CuIn3P2Te2 (P-4m2), (114) surface plane, outermost layer CuIn3P2Te2, subsurface CuIn3P2Te2, from the bulk band edges
functional: r2SCAN+rVV10
surface electron affinity: 4.46 eV

Cu2SnCl6, gold-for-copper substitution in a sheet, 1 in 8
functional: HSE12s
electron affinity: 4.46 eV

AlSe (P63mc), 2D sheet, 2 layers
functional: r2SCAN+D3(BJ)
surface electron affinity: 3.83 eV

double perovskite Ca3TeO6, (001) surface plane, outermost layer O, subsurface Ca, from the bulk band edges
functional: DFT-r2SCAN
surface electron affinity: 1.03 eV

Sr3Si2As4 (C2/c), (001) surface plane, 12.4 Å film
functional: DFT-HSE06
surface electron affinity: 2.86 eV

BaYAgSe3 (Cmcm), (011) surface plane, outermost layer Ag, subsurface Se, from the bulk band edges
functional: r2SCAN+rVV10
surface electron affinity: 3.78 eV

ordered Sc0.125Al0.875N (Cm), (001) surface plane, outermost layer Al2N, subsurface N, from the bulk band edges
functional: DFT-r2SCAN
surface electron affinity: 1.81 eV

La2Si2O7 (C2/m), (010) surface plane, outermost layer La, subsurface 2 O, from the bulk band edges
functional: DFT-HSE06
surface electron affinity: -0.54 eV

InTe, 2D sheet, on the lattice of InSe
functional: HSE06@PBE
electron affinity: 3.44 eV

ottemannite Sn2S3 (Pnma), (001) surface plane, outermost layer S, subsurface Sn, from the bulk band edges
functional: DFT-HSE06
surface electron affinity: 4.36 eV
experiment: Sn2S3 (Pnma): surface electron affinity 3.56 eV (single crystal, 300 K, XPS and IPES)

In3GaSb4 (I-42m), (110) surface, ending in InGaSb2 over Sb, from the bulk band edges
functional: r2SCAN+rVV10
surface electron affinity: 4.57 eV

V2MnBr6 (C2/m), sheet, 1 layer
functional: optB86b-vdW
remark: not the ground state
surface electron affinity: 4.48 eV